DFT results

crystal, space group, method, result
trigonal Al2RuO6, #150, r2SCAN, D_calc 4.97 g/cm³; E_hull (compound itself excluded from the hull) 89 meV/atom; cohesive energy 5.55 eV/atom; total density of states (TDOS) at EF 0.23 per eV per atom
tetragonal ordered Ga0.8Al0.2N, #82, PBEsol, enthalpy of formation -0.8 eV/atom